Calculated properties

Calculations on WMo2Ru3 in P-6m2 with r²SCAN yield a cell volume V (Z = 1) of 87.55 Å³.
With HSE06, we obtain for TiSi2S6 in P-31m a cell volume V (Z = 1) of 153.5 Å³.
With r²SCAN, we obtain for CsMgVO4 in P21/m a unit cell volume (14 atoms) of 284.6 Å³ and a volume per atom of 20.33 Å³.
Calculations on Na2CrPuS4 in P2/m with r²SCAN yield a unit cell volume (Z = 1) of 166.4 Å³.
Calculations on Heusler ScNi2Sn in Fm-3m with LDA yield a cell volume V (16 atoms) of 226.9 Å³ and a volume per atom of 14.18 Å³.
Calculations on Rb2KNF6 in Fm-3m with r2SCAN+rVV10 yield a cell volume V of 619.7 Å³ and a number of atoms in the cell of 40.
With r2SCAN+rVV10, we obtain for Nb3V2Te4 in Cm a unit cell volume (18 atoms) of 407.3 Å³.
Calculations on ScTiB2C in R3m with r²SCAN yield a unit cell volume (hexagonal axes) of 152.6 Å³, a number of atoms in the cell of 15 and a volume per atom of 10.17 Å³.
Calculations on alpha-LiZnPO4 with revPBE+D3 yield a volume of the unit cell of 2666 Å³, a number of atoms in the cell of 224 and a volume per atom of 11.90 Å³.
Calculations on fluorite TiO2 in Fm-3m with PBE yield a cell volume V (12 atoms) of 112.8 Å³.
With r2SCAN+D3(BJ), we obtain for Mg2PbGeAs4 in I-4 a unit cell volume (Z = 2) of 423.3 Å³.
Calculations on VB2F8 in C2/m with HSE06+D3(BJ) yield a volume of the conventional unit cell of 279.8 Å³ and a number of atoms in the cell of 22.
With PET-MAD-S 1.6 (machine-learned potential), we obtain for face-centered cubic Mg a unit cell volume (4 atoms) of 91.64 Å³.
With MACE-MPA-0 (machine-learned potential), we obtain for NbRuAl in Cmcm a cell volume of 191.3 Å³ and a number of atoms in the cell of 12.
Calculations on K2Co3TiF12 in R-3m with PBE+U yield a unit cell volume (hexagonal axes, Z = 3) of 880.7 Å³.
With PBEsol, we obtain for Mg3Zn3S5Se in P3m1 a cell volume V (12 atoms) of 256.8 Å³ and a volume per atom of 21.40 Å³.
With r²SCAN, we obtain for CaSi2B2O8 in Pnma a volume of the conventional unit cell (Z = 4) of 545.5 Å³.
With HSE06+D3, we obtain for CSe2 in P4_2/mnm (remark: doubtful: it relaxed to a cell whose proportions differ from the given one's by over 8%) a cell volume (Z = 2) of 213.9 Å³.
Calculations on MnAuO2 in C2/m with r2SCANh yield a unit-cell volume of 100.2 Å³ and a number of atoms in the cell of 8.
With r²SCAN, we obtain for Y6CoBr10 in P-1 a conventional cell volume (Z = 1) of 533.4 Å³ and a volume per atom of 31.38 Å³.
Calculations on SnSb2S2Te2 in R3m with optB88-vdW yield a unit cell volume (hexagonal axes) of 630.8 Å³ and a number of formula units Z of 3.
With PBEsol, we obtain for Heusler ScCu2Ga in Fm-3m a unit cell volume (Z = 4) of 227.1 Å³ and a volume per atom of 14.20 Å³.
Calculations on AsS2 in C2/m with rev-vdW-DF2 yield a cell volume of 248.4 Å³ and a number of formula units Z of 4.
Calculations on Cd3S2Se in P6_3mc with Stillinger-Weber (force field) yield a volume of the conventional unit cell (Z = 2) of 309.1 Å³.
With r2SCAN+U, we obtain for Sc3WO6 in Ibca a cell volume of 965.6 Å³, a number of atoms in the cell of 80 and a volume per atom of 12.07 Å³.
With HSE12, we obtain for Cu2SnS3 in Imm2 a unit cell volume (Z = 2) of 244.0 Å³.
Calculations on GaAl2P3 in P3m1 with GFN1-xTB (tight binding) yield a unit cell volume of 130.6 Å³, a number of atoms in the cell of 6 and a volume per atom of 21.77 Å³.
With MACE-MPA-0 (machine-learned potential), we obtain for CdZnO2 in P-6m2 a conventional cell volume of 56.68 Å³ and a number of formula units Z of 1.
With r²SCAN, we obtain for InO in I4/mmm a unit cell volume (Z = 4) of 146.4 Å³.
Calculations on Ti3Nb3Al2C4 in P-3m1 with rSCAN yield a unit-cell volume of 157.6 Å³, a number of atoms in the cell of 12 and a volume per atom of 13.13 Å³.
Calculations on Co2VO4 in Pmn2_1 with r2SCAN+U yield a conventional cell volume (28 atoms) of 296.0 Å³.
With PBEsol, we obtain for NbMn in Pm-3m a volume of the conventional unit cell of 27.75 Å³, a number of formula units Z of 1 and a volume per atom of 13.88 Å³.